Calculated properties

| compound | symmetry | method | result |
|---|---|---|---|
| WZnF$_{6}$ | P312, trigonal | MACE-MPA-0 (machine-learned potential) | conventional cell volume (8 atoms) 109.0 Å³ |
| GaBe$_{2}$Si$_{2}$N$_{5}$ | Cc, monoclinic | r²SCAN | conventional cell volume 356.4 Å³; number of formula units Z 4 |